Calculated properties

| crystal | space group | case | theory | remark | result |
|---|---|---|---|---|---|
| Ba₂YAlSe₅ | No. 2 | yttrium-on-aluminum antisite, in the growth that favours it most | r2SCAN+rVV10 with HSE06 band edges | - | defect formation energy of the +2 charge state for EF at the valence band edge 1.43 eV; defect formation energy of the +1 charge state for EF at the valence band edge 1.37 eV; defect formation energy of the 0 charge state for EF at the valence band edge 1.73 eV |
| TiSb₂ in contact with SiGe(100) | - | - | r2SCAN | - | interface energy 1.03 J/m2 |
| LaYBi | No. 129 | - | r2SCAN+rVV10 | - | bulk modulus 56 GPa |
| TiMo₂CoP₄ | No. 164 | - | r2SCAN | - | CIELAB lightness 75; color coordinate a* -1; b* coordinate in CIELAB colour space -3; CIELAB chroma 3 |
| CuBi | No. 51 | - | optB86b-vdW | - | mass per unit volume 10.41 g/cm^3; electronic density of states at the Fermi level N(EF) 0.34 per eV per atom |
| PdNTe | No. 14 | - | r2SCAN+rVV10 | - | elastic stiffness constant C44 34.4 GPa; elastic stiffness constant C55 4.1 GPa; elastic stiffness constant C66 2.4 GPa; elastic stiffness constant C15 -1.2 GPa; elastic stiffness constant C25 -5.0 GPa; elastic stiffness constant C35 -4.5 GPa |
| Zr₄In₃Al | No. 123 | - | r2SCAN | - | interband part of Im ε(ω) at a photon energy of 0.5 eV 48; interband part of Im ε(ω) at a photon energy of 0.75 eV 21; interband part of Im ε(ω) at a photon energy of 1 eV 23; interband part of Im ε(ω) at a photon energy of 1.25 eV 20; interband part of Im ε(ω) at a photon energy of 1.5 eV 19; interband part of Im ε(ω) at a photon energy of 2 eV 16 |
| ZrS3 | P21/m | electrons | HSE06+SOC | - | S (900 K, doping 1e+18 cm⁻³) -642 μV K⁻¹; S (900 K, doping 1e+19 cm⁻³) -444 μV K⁻¹; S (900 K, doping 1e+20 cm⁻³) -248 μV K⁻¹; S (900 K, doping 1e+21 cm⁻³) -90 μV K⁻¹ |
| ZrFe₂Si₂ | No. 139 | - | r2SCAN | - | bare plasma frequency ωpl 2.75 eV; rms electron group velocity at EF 3.92 ×10⁵ m/s; ρ0λ product 27.3 ×10⁻¹⁶ Ω m²; minimum plasma energy ħω_p 2.59 eV; maximum plasma frequency 2.83 eV; product of resistivity and electron mean free path along the most favourable axis 25.2 ×10⁻¹⁶ Ω m² |
| Ge₀.₄₁Sb₀.₂₅Se₀.₃₄ glass | - | - | r2SCAN+rVV10 | a learned potential made the glass | dens. 5.25 g/cm^3 |
| AgGaO2 | Pna21 | (100) surface | r2SCAN | with the H2O split | adsorption energy for H₂O bound to a cationic metal or metalloid centre -2.00 eV; adsorption energy difference (CO minus H₂O) at a metal or metalloid cation site 1.18 eV |
| amorphous Ta80Pb20 oxide | - | - | r2SCAN+rVV10 | a learned potential made the glass | harmonic specific heat at 100 K 0.129 J g⁻¹ K⁻¹; harmonic specific heat at 150 K 0.181 J g⁻¹ K⁻¹; harmonic specific heat at 200 K 0.220 J g⁻¹ K⁻¹; harmonic specific heat at 250 K 0.250 J g⁻¹ K⁻¹; harmonic specific heat at 300 K 0.272 J g⁻¹ K⁻¹; harmonic specific heat at 400 K 0.302 J g⁻¹ K⁻¹ |
| BaZnO₂ | No. 166 | at 3 GPa | MGGAC | - | theoretical direct gap Eg,dir 3.688 eV |
| Sc4PtGa3 | Pmm2 | - | r2SCAN | - | ε1 at 633 nm -4.6; imaginary part of the relative permittivity at 633 nm 15 |
| fluorite-type ScH₂ | - | - | r2SCAN | - | maximum phonon energy 160 meV |
| Cd0.125Zn0.875O/ZnO on ZnO(10−10) | - | - | HSE06+SOC | this method failed a lab check: barrier for holes | barrier height for holes going from the first layer to the second layer 0.054 eV |
| LiOsWO₆ | No. 102 | - | r2SCAN | - | electron effective mass 2.20 m_e |
| C₁₄H₁₀ClNO₂ | No. 2 | - | r2SCAN+rVV10 shifted to the HSE06 gap | - | refractive index extrapolated to infinite wavelength 1.79; optical permittivity ε_opt 3.21; 589 nm refractive index 1.84; optical anisotropy Δn in the long-wavelength limit 0.254; birefringence at a wavelength of 589 nm 0.280; Abbe coefficient 23 |
| NbMnPd6 | P4/mmm | - | r2SCAN | - | saturation magnetization 0.45 T; spin polarization at EF 16 % |
| CsK₂CuO₂ | No. 58 | - | r2SCAN | - | E_above_hull 22 meV/atom; cohesive energy Ec 3.16 eV per atom; mass per unit volume 3.64 g/cm^3 |
| Sc5TiPd6 | Immm | - | r2SCAN | - | ħω_p (intraband, unscreened) 5.00 eV; lowest of the three principal unscreened plasma energies 4.44 eV; lowest plasmon frequency 10.79 eV; plasmonic quality factor −ε1/ε2 at 633 nm 0.86; fraction of incident sunlight absorbed by an opaque specimen 40 %; visible transmittance T_vis at a film thickness of 10 nm 59 % |
| MnB₄ | No. 58 | at 600 K | r2SCAN | - | cubic anharmonic force as a percentage of the harmonic force at classical thermal displacements 19; percentage of the inverse lifetime of heat-carrying phonons due to four-phonon collisions 8; percentage of lattice thermal conductivity from wave-like tunnelling 1 |
| Mo | - | (001)-oriented slab, about 8 Å thick, with Fe for the outermost Mo | HSE12s | doubtful | DOS within ~0.2 eV of EF 0.633 states/eV per atom; degree of spin polarisation around EF -1.78 % |
| Lu₃TaO₇ | No. 2 | conduction electrons | r2SCAN+SOC | - | S (900 K, doping 1e+18 cm⁻³) -760 μV K⁻¹; S (900 K, doping 1e+19 cm⁻³) -561 μV K⁻¹; S (900 K, doping 1e+20 cm⁻³) -363 μV K⁻¹; S (900 K, doping 1e+21 cm⁻³) -169 μV K⁻¹ |
| Ba₂Au₃InGa₄ | No. 115 | - | r2SCAN | metallic, and in good metals electrons carry most of the heat | bulk-to-shear modulus ratio 2.40; longitudinal sound velocity 3.36 km s⁻¹; transverse elastic wave velocity vt 1.74 km s⁻¹; Debye velocity 1.94 km s⁻¹; ΘD 202 K; κL,min 0.46 W/mK |
| C₂₈H₂₂Br₄O₄ | No. 2 | - | r2SCAN+rVV10 shifted to the HSE06 gap | - | refractive index extrapolated to infinite wavelength 2.33; optical permittivity ε_opt 5.42; optical anisotropy Δn in the long-wavelength limit 1.045; birefringence at a wavelength of 589 nm 0.973; direct absorption onset at α = 1 μm⁻¹ 1.36 eV; theoretical absorption threshold measured from the band-gap energy 0.03 eV |
| Sn₂SbAs₃ | No. 139 | - | G0W0 from r2SCAN | - | τe at 2 eV (G₀W₀) 13.0 fs; electron inelastic mean free path λ at 2 eV in the G0W0 approximation 16.6 nm; electron inelastic mean free path λ at 5 eV in the G0W0 approximation 2.8 nm; G0W0 hole lifetime at 2 eV 9.3 fs; hot-hole inelastic mean free path λh at 2 eV from one-shot GW 10.2 nm |
| SnGe₉ | No. 119 | - | GFN1-xTB (tight binding) | - | average volume per atom 25.1 Å³ per atom |
| Y₄AgAl₃(110) surface | No. 123 | 7.5 Å film | PBEsol | - | DOS within ~0.2 eV of EF 1.087 states/eV per atom |
| V₁₆N₁₇ | No. 1 | - | r2SCAN | - | mass per unit volume 6.10 g/cm^3; decomposition energy (negative if stable) 57 meV/atom; cohesive energy Ec 5.99 eV per atom; electronic density of states at the Fermi level N(EF) 0.16 per eV per atom |
| ScZrP | No. 189 | - | r2SCAN | - | ratio of absorption cross-section to particle volume for a small sphere suspended in water at wavelengths of 400 to 700 nm 17 μm²/μm³; ratio of absorption cross-section to particle volume for a small sphere suspended in water at wavelengths of 700 to 1350 nm 3.5 μm²/μm³ |
| CuNb₂Sb₃ | No. 115 | +0.75% uniaxial strain along [001] | PBEsol | without LO-TO splitting | ω_max(Γ) 226 cm⁻¹ |